According to r2SCAN+rVV10 with HSE06 band edges, the P2$_1$/c Ba$_3$As$_{14}$(010)/I4/mmm CaO$_2$(001) interface has a valence offset (film less substrate) of 2.36 eV and a conduction offset (film less substrate) of -0.99 eV. According to r2SCAN+rVV10 with HSE06 band edges, the Pm$\bar{3}$m KMnF$_3$(100)/F$\bar{4}$3m TaRuSb(100) interface has a valence offset (film less substrate) of -2.00 eV and a conduction offset (film less substrate) of 1.83 eV. According to r2SCAN+rVV10 with HSE06 band edges, LiCoO2(10-14) grown on Si(110), coincidence cell 3 has a valence offset (film less substrate) of -1.72 eV and a conduction offset (film less substrate) of 1.42 eV. At the r2SCAN+rVV10 with HSE06 band edges level, the P$\bar{3}$m1 AgScSe$_2$(10$\bar{1}$2)/Pnma SrCaGe(001) interface shows a valence offset (film less substrate) of -1.09 eV and a conduction offset (film less substrate) of -0.59 eV.